compound  space group  method  melting point by a universal potential [K]  heat of fusion by a universal potential [kJ/mol]  change of volume on melting by a universal potential [%]
Nb10C7  C2/m  PET-MAD, by thermodynamic integration  3083  877  5.5